Simulation summary

When YMgNS [R-3m] is calculated with r²SCAN+D3(BJ), the unit-cell volume (hexagonal axes) is 432.0 Å³ and the number of formula units Z is 6.

When CsCl-type lithium fluoride is calculated with SevenNet-0 (machine-learned potential), the unit cell volume (Z = 1) is 16.70 Å³.

When Se2Te2VW [P-6m2] is calculated with rev-vdW-DF2, the volume of the unit cell (6 atoms) is 136.3 Å³.

When SnSb [P-6m2] is calculated with PBE, the unit cell volume (Z = 1) is 55.37 Å³ and the volume per atom is 27.68 Å³.